Computed values

According to PBEsol, tetragonal SrMgAuSi<sub>2</sub> (space group No. 119) has a min. optical phonon freq. at Γ (imag. as negative) of 86.62 cm⁻¹. At the HSE06 level, hexagonal W<sub>2</sub>GaC (space group No. 194) shows a min. optical phonon freq. at Γ (imag. as negative) of 60.51 cm⁻¹. At the SevenNet-0+D3(BJ) (machine-learned potential) level, cubic magnesium silicide (+1% (111) biaxial strain) shows a min. optical phonon freq. at Γ (imag. as negative) of 216.4 cm⁻¹. At the SevenNet-0 (machine-learned potential) level, orthorhombic BAl<sub>4</sub>NAs<sub>4</sub> (space group No. 44) shows a min. optical phonon freq. at Γ (imag. as negative) of -784.0 cm⁻¹. According to HSE06, cubic Au<sub>4</sub>In<sub>7</sub>Pd (space group No. 215) has a min. optical phonon freq. at Γ (imag. as negative) of 13.26 cm⁻¹. According to MACE-MPA-0 (machine-learned potential), orthorhombic MgHg<sub>3</sub>Se<sub>3</sub>Te (space group No. 25) has a min. optical phonon freq. at Γ (imag. as negative) of -66.76 cm⁻¹. At the PBEsol level, trigonal LaYAl<sub>2</sub>In<sub>2</sub> (space group No. 164) shows a min. optical phonon freq. at Γ (imag. as negative) of 57.03 cm⁻¹, a phonon-limited basal-plane resistivity at room temperature of 57.58 μΩ cm, a ρ<sub>ph</sub>(300 K) along c of 62.34 μΩ cm, an electron-phonon coupling parameter of 0.802 and an electronic mean free path ℓ at room temperature of 3.796 nm. At the r2SCAN level, rhombohedral Sr<sub>2</sub>Au<sub>3</sub>Ge (space group No. 166) (-0.75% (0001) biaxial strain) shows a min. optical phonon freq. at Γ (imag. as negative) of 34.03 cm⁻¹.